Computed values

When L21 AlPd2Hf is calculated with TPSS (remark: doubtful: it includes the strain energy of another functional's geometry), the formation energy is -0.8 eV/atom.
We ran DFT (r2SCAN) on V2H (C2/m) and found that its formation energy is -0.2 eV/atom.
When silver gold iodide (AgAuI2) (I4/mcm) is calculated with DFT (r2SCAN), the formation energy is 0.1 eV/atom.
When europium rhodium arsenide (EuRh2As2) (I4/mmm) is calculated with DFT (r2SCAN), the formation energy is -0.9 eV/atom.
When the Y-Ir-Pt-Al compound YIrPtAl2 (I4mm) is calculated with DFT (PBE), the formation energy is -1.0 eV/atom.
When magnesium indium arsenide (Mg3In2As4) (P-42m) is calculated with rev-vdW-DF2, the formation energy is -0.3 eV/atom.
We ran r²SCAN+rVV10 on cesium copper mercury chloride (Cs2CuHgCl6) (P4_2/mnm) and found that its formation energy is -1.5 eV/atom.
We ran DFT (r2SCAN) on Sc2O2Se (P6_3/mmc) and found that its formation energy is -3.2 eV/atom.